Within r²SCAN+rVV10, La2GaBi (Cmcm, no. 63) is found to have a real permittivity ε′ at 633 nm of 7.7 and an imaginary part of the dielectric function at 633 nm of 15.
SrTiNi2 (P4/mmm, no. 123) was studied in r2SCAN meta-GGA, where its real permittivity ε′ at 633 nm equals -6.2 and its imaginary part of the dielectric function at 633 nm equals 18.
La2IrAu3Al4 (P-4m2, no. 115) was studied in r2SCAN meta-GGA, where its real permittivity ε′ at 633 nm equals -3.1 and its imaginary part of the dielectric function at 633 nm equals 14.
Within r2SCAN meta-GGA, Ba2Au3Ga (Pmm2, no. 25) is found to have a real permittivity ε′ at 633 nm of -5.2 and an imaginary part of the dielectric function at 633 nm of 9.3.
Within r2SCAN meta-GGA, CaAgSi2 (Pnma) is found to have a real permittivity ε′ at 633 nm of 5.6 and an imaginary part of the dielectric function at 633 nm of 13.
Within r2SCAN meta-GGA, SrMg9Pd2 (I4_1/amd, no. 141) is found to have a real permittivity ε′ at 633 nm of -15 and an imaginary part of the dielectric function at 633 nm of 10.
Mn3S4 (Fd-3m, no. 227) was studied in r2SCAN meta-GGA, where its real permittivity ε′ at 633 nm equals 4.1 and its imaginary part of the dielectric function at 633 nm equals 5.8.
HfPd2Au4 (C2/m, no. 12) was studied in r2SCAN meta-GGA, where its real permittivity ε′ at 633 nm equals 1.1 and its imaginary part of the dielectric function at 633 nm equals 22.
Ca2Au3Sb (Fmmm, no. 69) was studied in r2SCAN meta-GGA, where its real permittivity ε′ at 633 nm equals -0.45 and its imaginary part of the dielectric function at 633 nm equals 16.
BaIrSb2 (R-3m, no. 166) was studied in r²SCAN+rVV10, where its real permittivity ε′ at 633 nm equals 8.4 and its imaginary part of the dielectric function at 633 nm equals 8.8.
Sr3PdAs4 (Immm, no. 71) was studied in r²SCAN+rVV10, where its real permittivity ε′ at 633 nm equals 8.2 and its imaginary part of the dielectric function at 633 nm equals 6.7.
Within r2SCAN meta-GGA, Ba2CaAu3Sn4 (P-4m2, no. 115) is found to have a real permittivity ε′ at 633 nm of -1.3 and an imaginary part of the dielectric function at 633 nm of 16.
Within r2SCAN meta-GGA, EuGe2 (Cmmm, no. 65) is found to have a real permittivity ε′ at 633 nm of -5.0 and an imaginary part of the dielectric function at 633 nm of 15.
Within r2SCAN meta-GGA, Ga5Al3 (C2/m) is found to have a real permittivity ε′ at 633 nm of -64 and an imaginary part of the dielectric function at 633 nm of 18.
CaLa3Sn12 (P4/mmm, no. 123) was studied in r2SCAN meta-GGA, where its real permittivity ε′ at 633 nm equals -20 and its imaginary part of the dielectric function at 633 nm equals 21.
LaPt3Si (P4mm, no. 99) was studied in r2SCAN meta-GGA, where its real permittivity ε′ at 633 nm equals -4.8 and its imaginary part of the dielectric function at 633 nm equals 16.